Calculated properties

At the DFT (r2SCAN) level, hexagonal perovskite Ba<sub>5</sub>Nb<sub>4</sub>O<sub>15</sub> shows a net magnetic moment of 0.00 μB per formula unit.
According to DFT (r2SCAN), Eu1 O4 Y2 in Cmcm, No. 63 has a net magnetic moment of 0.00 μB per formula unit.